DFT results

Q: What does GGA-PBEsol give for Hf3Nb3CoSb2 (space group P-62m, #189)?
A: The cell volume V (9 atoms) is 168.6 Å³.

Task: estimate the r²SCAN result for Ca6Rh2In (space group Immm).
Answer: cell volume V 1014 Å³ and number of atoms in the cell 36